Computed values

With DFT-r2SCAN, we obtain for Ra2MgRuO6 (space group Fm-3m) an unscreened Drude ħω_p of 0.91 eV, a lowest volume plasmon energy E_p of 0.69 eV, a photon-energy span of the clear window above the plasmon of 0.22 eV, a solar absorptance of an opaque sample of 74 %, a daylight transmission at 10 nm thickness of 54 % and a mean imaginary part of the interband dielectric function from 800 to 2500 nm of 3.1.
With DFT-r2SCAN, we obtain for Th3Au2Si4 (space group C2/m, monoclinic) an unscreened Drude ħω_p of 2.47 eV, a lowest bare plasma energy over all polarisations of 2.11 eV, a lowest volume plasmon energy E_p of 15.08 eV, a solar absorptance of an opaque sample of 45 %, a daylight transmission at 10 nm thickness of 27 % and a hyperbolic window width of 0.00 eV.
With DFT-r2SCAN, we obtain for Ti2MoPt (space group Fm-3m) an unscreened Drude ħω_p of 3.38 eV, a lowest volume plasmon energy E_p of 13.47 eV, a solar absorptance of an opaque sample of 38 %, a daylight transmission at 10 nm thickness of 8 % and a mean imaginary part of the interband dielectric function from 800 to 2500 nm of 44.
With DFT-r2SCAN, we obtain for Pd4Cu2Au5 (space group C2/m) an unscreened Drude ħω_p of 5.75 eV, a lowest bare plasma energy over all polarisations of 5.35 eV, a localized surface plasmon resonance quality factor −ε_1/ε_2 at 633 nm of 0.43, a solar absorptance of an opaque sample of 35 %, a daylight transmission at 10 nm thickness of 28 % and a hyperbolic window width of 0.00 eV.
Calculations on ordered Ta0.8Nb0.2 (space group I4/m, tetragonal) with DFT-r2SCAN yield an unscreened Drude ħω_p of 7.74 eV, a lowest bare plasma energy over all polarisations of 7.47 eV, a lowest volume plasmon energy E_p of 22.34 eV, a localized surface plasmon resonance quality factor −ε_1/ε_2 at 633 nm of 0.52, a solar absorptance of an opaque sample of 32 % and a daylight transmission at 10 nm thickness of 41 %.
Calculations on Rb3Au7 (space group Cmmm) with DFT-r2SCAN yield an unscreened Drude ħω_p of 3.39 eV, a lowest bare plasma energy over all polarisations of 2.50 eV, a solar absorptance of an opaque sample of 56 %, a daylight transmission at 10 nm thickness of 42 %, a hyperbolic window width of 0.14 eV and a mean imaginary part of the interband dielectric function from 800 to 2500 nm of 13.
With DFT-r2SCAN, we obtain for Au3Al2 (space group Pnma, orthorhombic) an unscreened Drude ħω_p of 4.57 eV, a lowest bare plasma energy over all polarisations of 4.31 eV, a localized surface plasmon resonance quality factor −ε_1/ε_2 at 633 nm of 0.62, a solar absorptance of an opaque sample of 29 %, a daylight transmission at 10 nm thickness of 19 % and a hyperbolic window width of 0.00 eV.
Calculations on Sc2HfRu2 (space group Cmmm) with DFT-r2SCAN yield an unscreened Drude ħω_p of 3.89 eV, a lowest bare plasma energy over all polarisations of 3.31 eV, a lowest volume plasmon energy E_p of 11.95 eV, a solar absorptance of an opaque sample of 48 %, a daylight transmission at 10 nm thickness of 26 % and a hyperbolic window width of 0.04 eV.
With DFT-r2SCAN, we obtain for Zr3RuGa3 (space group C2/m, monoclinic) an unscreened Drude ħω_p of 2.61 eV, a lowest bare plasma energy over all polarisations of 2.09 eV, a lowest volume plasmon energy E_p of 16.60 eV, a solar absorptance of an opaque sample of 45 %, a daylight transmission at 10 nm thickness of 27 % and a hyperbolic window width of 0.00 eV.
Calculations on LaSiAs3 (space group Pbca, orthorhombic) with DFT-r2SCAN yield an unscreened Drude ħω_p of 3.88 eV, a lowest bare plasma energy over all polarisations of 0.67 eV, a lowest volume plasmon energy E_p of 16.05 eV, a solar absorptance of an opaque sample of 58 %, a daylight transmission at 10 nm thickness of 55 % and a hyperbolic window width of 0.63 eV.
Calculations on ordered LiMg1.5Cd0.5Au (space group P-4m2, tetragonal) with DFT-r2SCAN yield an unscreened Drude ħω_p of 7.18 eV, a lowest bare plasma energy over all polarisations of 6.93 eV, a lowest volume plasmon energy E_p of 2.66 eV, a photon-energy span of the clear window above the plasmon of 0.00 eV, a localized surface plasmon resonance quality factor −ε_1/ε_2 at 633 nm of 3.7 and a solar absorptance of an opaque sample of 21 %.
Calculations on La3Mg3Ga8 (space group Immm, orthorhombic) with DFT-r2SCAN yield an unscreened Drude ħω_p of 3.06 eV, a lowest bare plasma energy over all polarisations of 2.83 eV, a lowest volume plasmon energy E_p of 13.16 eV, a localized surface plasmon resonance quality factor −ε_1/ε_2 at 633 nm of 0.03, a solar absorptance of an opaque sample of 38 % and a daylight transmission at 10 nm thickness of 16 %.